trigonal Mn2Zn2Ta2O9 in #165 was studied in PBE+U, where its total spin moment per formula unit equals 0.00 μB.